## triclinic CuGe<sub>16</sub>F<sub>31</sub> (#1)
r2SCAN+D4 results
unit cell volume: 763.7 Å³
number of atoms in the cell: 48

## tetragonal Mn<sub>5</sub>Co<sub>2</sub>GaC (#107)
r²SCAN results
unit cell volume (Z = 2): 222.8 Å³